DFT results

hybrid DFT (HSE06) run on GaP, N_P-S_P associate (remark: the host may rearrange around N_P–S_P(-1); shallow levels aren't counted) finished: lowest stable charge state q_min = -1 e
DFT (r2SCAN) run on Sc3Os4In (Im-3m) finished: maximum on-site magnetic moment = 0.34 μ_B, spontaneous magnetization = 0.12 T, unsigned degree of spin polarisation at E_F = 17 %, magnetic energy difference ΔE = E_other − E_FM (lowest-energy other order) = 8 meV per magnetic atom
DFT (r2SCAN) run on Al2AmSi2O8 (P-3c1) finished: site-resolved magnetic moment (Am) = 6.46 μ_B
DFT (r2SCAN) run on Lu2ReAl3 (P63/mmc), (10-10) slab finished: workfunction = 3.37 eV
r2SCAN+rVV10 run on C5HF4N (Pnma) finished: energy above the convex hull = 287 meV per atom, cohesive energy = 5.20 eV per atom, crystal density = 2.06 g/cc
DFT (r2SCAN) run on MoFe2Pt8 (C2/m) finished: site-resolved magnetic moment (Mo) = -0.06 μ_B, site-resolved magnetic moment (Fe) = 3.45 μ_B
r2SCAN+rVV10 run on Ra6AgS5 (P-3m1), (01-14) slab finished: workfunction = 1.95 eV
hybrid DFT (HSE06) run on Ba3Sc4O9 (R-3m) finished: electronic part of the relative permittivity (ε_el) = 4.04, optical index n = 2.01, optical anisotropy Δn = 0.045, below-bandgap Fresnel reflectance = 0.113, electronic part of the polarisability (α_el) = 27.7 Å³ per formula unit
DFT (r2SCAN) run on Sc4PtAl (F-43m) finished: bulk modulus B = 84 GPa
DFT (r2SCAN) run on Mg8Rh2Ga (C2/m) finished: hyperbolic spectral bandwidth Δ(ħω) = 0.00 eV, mean interband ε″ (800–2500 nm) = 45
DFT (LDA) run on LiHfIrGe (F-43m) finished: formation energy = -0.81 eV per atom
hybrid DFT (HSE06) run on Ca2ScIrO6 (C2/m) finished: largest sphere-integrated Ir moment magnitude = 0.92 μ_B, largest sphere-integrated O moment magnitude = 0.15 μ_B